Calculated properties

Crystal; Space group; System; Method; Adsorption energy of N by RPBE [eV]
(10-14) YPaC2 surface; R-3m, #166; -; RPBE; -0.83
TaWB2; Amm2; (111) surface; RPBE; -1.26